Computed values

Q: What does r2SCAN+rVV10 give for AlB2-type VB2 (P6/mmm)?
A: The conventional cell volume (Z = 1) is 23.16 Å³.

Task: estimate the PBE+D3(BJ) result for rock-salt NaBr.
Answer: unit cell volume (8 atoms) 205.7 Å³ and volume per atom 25.71 Å³